Computed values

formula & space group & functional & plasma energy [eV] & root-mean-square Fermi velocity [×10⁵ m/s] & ρλ [×10⁻¹⁶ Ω m²] & lowest free-carrier plasma energy [eV] & largest principal plasma frequency [eV] & ρλ product along the best axis [×10⁻¹⁶ Ω m²] \\
\hline
Ca2Pt3Si5 & Ibam & r2SCAN meta-GGA & 3.39 & 5.28 & 24.1 & 2.99 & 3.82 & 19.9 \\
orthorhombic cerium monosilicide (CeSi) & Pnma & r2SCAN meta-GGA & 2.42 & 2.22 & 21.0 & 2.17 & 2.85 & 15.2 \\
YV2Si2 & I4/mmm & r2SCAN meta-GGA & 3.04 & 3.95 & 21.6 & 1.40 & 3.58 & 15.8 \\
orthorhombic B2 Mn2 Si1 & Cmmm & r2SCAN meta-GGA & 2.59 & 3.80 & 29.4 & 2.53 & 2.64 & 27.7 \\
Co3Al3Si & R-3m & r2SCAN meta-GGA & 5.45 & 6.28 & 10.7 & 5.37 & 5.49 & 10.6 \\
rhombohedral Nd3 Pt4 & R$\bar{3}$ & r2SCAN meta-GGA & 2.70 & 3.79 & 28.0 & 2.36 & 3.28 & 20.5 \\
monoclinic K3 Pa1 Te6 Ti2 & C2/m & r2SCAN+rVV10 & 0.22 & 0.69 & 750 & 0.06 & 0.34 & 344 \\
tetragonal La2 Sn1 Y1 & P4/mmm & r2SCAN meta-GGA & 3.52 & 3.87 & 16.0 & 3.44 & 3.69 & 14.6 \\
Ca3Pt2Ga4 & C2/m & r2SCAN meta-GGA & 4.05 & 5.13 & 17.0 & 2.99 & 5.14 & 11.2 \\
Y2CoPtAl4 & Amm2 & r2SCAN meta-GGA & 3.67 & 4.00 & 16.0 & 2.86 & 4.51 & 11.2 \\
tetragonal As3 La2 Li1 Rh4 & P$\bar{4}$m2 & r2SCAN meta-GGA & 2.54 & 3.53 & 30.3 & 1.82 & 2.84 & 24.8 \\
monoclinic Ag2 Al1 Sc8 & C2/m & r2SCAN meta-GGA & 1.70 & 1.39 & 25.7 & 1.46 & 1.99 & 18.6 \\
monoclinic Mg2 N4 Nb1 Ta1 & P2/m & r2SCAN meta-GGA & 5.09 & 6.10 & 12.2 & 2.60 & 6.05 & 8.83 \\
orthorhombic Au5 Pt1 & Cmmm & r2SCAN meta-GGA & 6.79 & 10.3 & 11.7 & 6.53 & 7.00 & 10.7 \\
tetragonal Al3 Ir2 Pd1 & P4/mmm & r2SCAN meta-GGA & 5.30 & 9.45 & 17.4 & 4.76 & 6.25 & 13.7 \\
monoclinic O2 Te4 V3 & C2/m & r2SCAN+rVV10 & 3.28 & 4.46 & 33.4 & 0.68 & 5.54 & 14.3 \\
monoclinic Li2 Se4 Sn1 Zr1 & P2/m & r2SCAN meta-GGA & 1.02 & 2.79 & 141 & 0.54 & 1.20 & 97.2 \\
Ba6Cu2Sn7 & C2/m & r2SCAN meta-GGA & 2.44 & 3.44 & 35.6 & 1.01 & 2.93 & 23.8 \\
orthorhombic Cr1 Mo1 Rh4 & Amm2 & r2SCAN meta-GGA & 3.71 & 2.90 & 11.5 & 2.42 & 5.02 & 7.09 \\
orthorhombic Cu1 Mg1 Sr6 & Amm2 & r2SCAN meta-GGA & 2.09 & 2.94 & 36.4 & 1.91 & 2.34 & 29.1 \\
orthorhombic Ga6 In1 Zn6 & Immm & r2SCAN meta-GGA & 7.78 & 11.3 & 9.73 & 7.00 & 8.25 & 8.85 \\
LaRuSi2 & P21/m & r2SCAN meta-GGA & 3.41 & 4.37 & 21.4 & 2.73 & 3.84 & 16.6 \\
CaYAg4 & Cmmm & r2SCAN meta-GGA & 4.65 & 6.14 & 15.1 & 4.53 & 4.80 & 14.6 \\
monoclinic Au2 Cu5 Pd2 & C2/m & r2SCAN meta-GGA & 6.53 & 8.68 & 10.4 & 6.29 & 6.66 & 9.30 \\